Calculated properties

DFT-r2SCAN gives Ag2 Mg1 O2 Se2 Sr2 (I4/mmm) a unit cell volume (Z = 2) of 332.6 Å³ and a volume per atom of 18.48 Å³. Stillinger-Weber (force field) predicts that Cd2 Hg1 S1 Se2 (I-4m2) has a unit cell volume of 322.3 Å³, a number of formula units Z of 2 and a volume per atom of 26.86 Å³. DFT-r2SCAN predicts that Ge3 Si3 V10 (Fmm2) has a unit cell volume of 855.0 Å³, a number of atoms in the cell of 64 and a volume per atom of 13.36 Å³. DFT-PBE predicts that Cs1 Re1 Se3 W2 (P2_1/m) has a unit cell volume (14 atoms) of 378.1 Å³ and a volume per atom of 27.01 Å³.